Calculated properties

Q: What does DFT-r2SCAN give for YIrZn (Pnma)?
A: The ħω_p is 3.87 eV, the rms Fermi velocity ⟨v_F²⟩^(1/2) is 4.75 ×10⁵ m/s, the ρλ is 17.5 ×10⁻¹⁶ Ω m², the smallest intraband plasma frequency is 3.29 eV, the ω<sub>p</sub>,max is 4.53 eV and the resistivity scaling figure of merit ρλ for the best axis is 12.3 ×10⁻¹⁶ Ω m².

Q: What does DFT-r2SCAN give for NiRh<sub>8</sub> (I4/mmm, tetragonal) (remark: metallic, and in good metals electrons carry most of the heat)?
A: The K/μ is 1.86, the longitudinal sound velocity v<sub>L</sub> is 6.20 km/s, the sound velocity v<sub>T</sub> (shear mode) is 3.47 km/s, the average sound speed v<sub>avg</sub> is 3.86 km/s, the Debye temperature θ<sub>D</sub> is 484 K and the minimum lattice contribution to the thermal conductivity is 1.3 W/(m K).

Q: What does r2SCAN+rVV10 give for MgGa2O4 (Cmcm)?
A: The ΔH<sub>f</sub> is -2.34 eV/atom.

Task: estimate the DFT-r2SCAN result for Sc<sub>12</sub>C<sub>5</sub>N (C2/m, monoclinic).
Answer: B<sub>0</sub> 87 GPa

Task: estimate the DFT-r2SCAN result for the Mössbauer signal from 99Ru nuclei in RhRuO<sub>4</sub> (Cmmm, orthorhombic).
Answer: Ru Mössbauer isomer shift with respect to ruthenium metal -0.10 mm/s, quadrupolar coupling constant at the Ru nucleus -1.21 mm/s, main component V<sub>zz</sub> of the EFG tensor at Ru -15.7 ×10²¹ V/m² and Ru-site field-gradient asymmetry parameter 0.67

Task: estimate the r2SCAN+rVV10 result for C<sub>18</sub>H<sub>16</sub>BrFO<sub>2</sub> (P1, triclinic).
Answer: hole effective mass along the b axis 6.3 mₑ

Q: What does DFT-r2SCAN give for Rh<sub>3</sub>PdZn<sub>4</sub> (P4/mmm, tetragonal)?
A: The hyperbolic spectral bandwidth Δ(ħω) is 0.00 eV and the absorptive part ε<sub>2</sub> of the interband dielectric function averaged from 800 to 2500 nm is 20.

Task: estimate the DFT-r2SCAN result for La<sub>3</sub>Ge<sub>4</sub> (Immm, orthorhombic).
Answer: ρλ figure of merit along the worst transport axis 45.2 ×10⁻¹⁶ Ω m²

Q: What does DFT-r2SCAN give for ZrNi<sub>6</sub>Ga<sub>6</sub> (Immm, orthorhombic)?
A: The elastic tensor component C<sub>11</sub> is 256 GPa, the elastic tensor component C<sub>12</sub> is 102 GPa, the elastic tensor component C<sub>13</sub> is 105 GPa, the elastic tensor component C<sub>22</sub> is 333 GPa, the elastic tensor component C<sub>23</sub> is 102 GPa and the elastic tensor component C<sub>33</sub> is 261 GPa.

Q: What does DFT-HSE06 give for SrMgIrO<sub>6</sub> (P312, trigonal)?
A: The calculated band gap is 0.00 eV.

Q: What does r2SCAN+rVV10 give for gallium selenide (0001) [P-6m2] on a La<sub>3</sub>TaO<sub>7</sub>(110) [Cmcm] substrate?
A: The work of separation is 0.295 J/m2, the smallest cross-interface atomic separation is 2.98 Å and the dipole-induced potential shift at the interface is 0.210 eV.

Task: estimate the DFT-r2SCAN result for V<sub>5</sub>Sb (Cmmm, orthorhombic).
Answer: logarithmic volume derivative of the magnetic moment 13.8 and bulk modulus 146 GPa

Task: estimate the DFT-r2SCAN result for LaPrZr<sub>2</sub>O<sub>7</sub> (Imma, orthorhombic).
Answer: nearest-neighbour bond length d(Zr–O) 2.10 Å, nearest-neighbour bond length d(La–O) 2.34 Å and nearest-neighbour bond length d(Pr–O) 2.34 Å

Q: What does DFT-r2SCAN give for Ca2LuBiO6 (P21/c)?
A: The abs(C<sub>Q</sub>) for Lu is 556 MHz, the maximum lutetium nuclear quadrupole resonance (NQR) frequency is 115 MHz, the main component V<sub>zz</sub> of the EFG tensor at Bi is 6.07 ×10²¹ V/m², the Bi-site field-gradient asymmetry parameter is 0.60, the abs(C<sub>Q</sub>) for Bi is 61.9 MHz and the maximum bismuth nuclear quadrupole resonance (NQR) frequency is 10.0 MHz.

Task: estimate the DFT-r2SCAN result for LaPd2O4 (I41/a).
Answer: abs(C<sub>Q</sub>) for O 5.45 MHz and maximum oxygen nuclear quadrupole resonance (NQR) frequency 1.50 MHz

Task: estimate the r2SCAN+SOC result for holes in ZnAl2Te4 (I-4).
Answer: Seebeck coefficient (1e+18 cm⁻³ doping, 600 K) 604 μV/K, Seebeck coefficient (1e+19 cm⁻³ doping, 600 K) 407 μV/K, Seebeck coefficient (1e+20 cm⁻³ doping, 600 K) 220 μV/K and Seebeck coefficient (1e+21 cm⁻³ doping, 600 K) 84 μV/K